First-principles data

Crystal, Space group, Case, Theory, Remark, Result
Hf2Ni2Sb, "P4/mbm, no. 127", -, r²SCAN, -, density of states at the Fermi level with spin-orbit coupling 0.32 per eV per atom
BaSnN2, "I-42d, no. 122", -, r²SCAN, -, m_h* (ab plane) 2.3 m_e; m_h* (∥ c) 0.98 m_e
CaLaPd5Ge2, "P4/mmm, no. 123", -, r²SCAN, -, magnitude of C_Q(La) 1.74 MHz; highest ν_NQR(La) 0.373 MHz; Ge-site V_zz 5.34 ×10²¹ V/m²; (V_xx − V_yy)/V_zz at the Ge site 0.00; magnitude of C_Q(Ge) 25.3 MHz; highest ν_NQR(Ge) 4.22 MHz
monoclinic hafnium oxide, "P21/c, no. 14", F_O–Sr_Hf center, HSE06, -, pair binding energy for E_F at midgap (positive if bound) 1.01 eV; pair binding energy for E_F at the CBM (positive if bound) 0.81 eV
KMgMoCl6, P-31c, -, r2SCAN+U+rVV10, -, enthalpy of formation -1.8 eV per atom
C14H20N2O2S, "P21, no. 4", -, r2SCAN+rVV10 shifted to the HSE06 gap, -, refractive index n_c at 589 nm 1.63; refractive index along the b axis at 589 nm 1.76; index of refraction for 589 nm light polarized perpendicular to the bc-plane 1.81
LaRh6Se8, R-3, "N substituting for Se (3-fold site), 1 in 16", PBEsol, -, DOS within ~0.4 eV of E_F 0.479 states/eV per atom
Ti3W3CN5, "P3m1, no. 156", -, OFR2, doubtful: it includes the strain energy of another functional's geometry, enthalpy of formation -0.9 eV per atom